Computed values

| compound | space group | system | functional | remark | result |
|---|---|---|---|---|---|
| Na2DyTmS4 (sodium dysprosium thulium sulfide) | P2/m | - | r2SCAN | - | a-axis hole mass mh,a 0.71 m_e; hole effective mass along the b axis 0.71 m_e; hole effective mass perpendicular to the ab plane 3.3 m_e |
| Zr2TiWN4 (zirconium titanium tungsten nitride) | C2/m | (100) in-plane biaxial strain of -0.5% | PBEsol | - | DOS near EF (about ±0.2 eV) 0.345 states/eV per atom; E_strained − E_unstrained 0.790 meV atom⁻¹; half-trace of the in-plane stress tensor (compression negative) -2.197 GPa |
| CdGeN2 | Pna21 | oxygen incorporated on the nitrogen sublattice (O_N), Wyckoff position 4a at (0.05, 0.59, 0.34), chemical potentials set by the host's decomposition phases | r2SCAN with HSE06 band edges | - | ΔEf(q = +1) with the Fermi energy at the VBM -1.79 eV; ΔEf(q = 0) with the Fermi energy at the VBM 0.46 eV |
| Pt12InSb3 | Fmm2 | - | r2SCAN | - | cell volume per atom 17 Å³ per atom |
| Fe2SbS3 | Pm | - | r2SCAN | - | electronic density of states at the Fermi level N(EF) 0.22 per eV per atom |
| Ag3TeSe2 | P21/m | - | r2SCAN+rVV10 | - | average partial charge on silver by Bader partitioning 0.27 e; average partial charge on tellurium by Bader partitioning 0.19 e; average partial charge on selenium by Bader partitioning -0.49 e |
| RbSbO2 | C2/c | negative charge carriers (e⁻) | HSE06 + SOC | - | Seebeck coefficient at 300 K and a carrier concentration of 1e+18 cm⁻³ -497 μV K⁻¹; Seebeck coefficient at 300 K and a carrier concentration of 1e+19 cm⁻³ -301 μV K⁻¹; Seebeck coefficient at 300 K and a carrier concentration of 1e+20 cm⁻³ -122 μV K⁻¹; Seebeck coefficient at 300 K and a carrier concentration of 1e+21 cm⁻³ -30 μV K⁻¹ |
| BaAgCuBr5 | C2/c | - | r2SCAN+U+rVV10 | - | mean Ag Bader volume 18.8 Å³; mean Ba Bader volume 28.4 Å³; mean Cu Bader volume 15.4 Å³; mean Br Bader volume 35.3 Å³ |
| KMnInBr4 (potassium manganese indium bromide) | P21/m | - | r2SCAN+U+rVV10 | - | EFG Vzz (K) -0.83 ×10²¹ V/m²; EFG asymmetry parameter η at the K site 0.96; abs(CQ) for K 1.21 MHz; K NQR frequency ν_NQR (highest line) 0.693 MHz; EFG Vzz (Mn) 1.52 ×10²¹ V/m²; EFG asymmetry parameter η at the Mn site 0.42 |
| Sr2ZnAsP | Cmc21 | holes in the valence band | r2SCAN + SOC | - | Seebeck coefficient at 300 K and a carrier concentration of 1e+18 cm⁻³ 404 μV K⁻¹; Seebeck coefficient at 300 K and a carrier concentration of 1e+19 cm⁻³ 216 μV K⁻¹; Seebeck coefficient at 300 K and a carrier concentration of 1e+20 cm⁻³ 86 μV K⁻¹; Seebeck coefficient at 300 K and a carrier concentration of 1e+21 cm⁻³ 41 μV K⁻¹ |
| Mg2Ta2Ir3 intermetallic | R-3m | - | r2SCAN | - | plasma energy ħω_p 3.68 eV; r.m.s. Fermi speed 5.43 ×10⁵ m/s; electrical resistivity times electron MFP 20.4 ×10⁻¹⁶ Ω m²; lowest Drude plasma frequency 3.18 eV; maximum plasma frequency 3.91 eV; ρ0λ along the best axis 19.1 ×10⁻¹⁶ Ω m² |
| CsH2I(010) surface | Pmmn | 11.1 Å thick film | HSE06 | - | E_vac − E_CBM 0.9 eV |
| Hg2CdS3 (mercury cadmium sulfide) | Cc | negative charge carriers (e⁻) | HSE06 + SOC | - | Seebeck coefficient at 600 K and a carrier concentration of 1e+18 cm⁻³ -293 μV K⁻¹; Seebeck coefficient at 600 K and a carrier concentration of 1e+19 cm⁻³ -125 μV K⁻¹ |
| La2IrPdSi4 (lanthanum iridium palladium silicide) | Amm2 | - | r2SCAN | - | bulk modulus B0 120 GPa |
| Al4H6C3(BP4O16)(PO4) | P21 | - | HSE06 | - | cell volume per atom 13 Å³ per atom |
| benitoite-type BaSi4O9 | - | oxygen vacancy (V_O), Wyckoff position 12l (0.11, 0.44, 0.11) | HSE06 | further charges may be stable | zero-phonon line for electron capture in charge state +1 3.19 eV; reorganisation energy λ for electron capture by a centre of charge +1 1.81 eV; average phonon energy for electron capture in charge state +1 76 meV; lower limit of the Huang-Rhys parameter for electron capture at q = +1 23.9; configuration-coordinate crossing-point barrier for electron capture by the +1 charge state 0.26 eV; emission maximum assuming radiative electron capture by a center of charge +1 1.38 eV |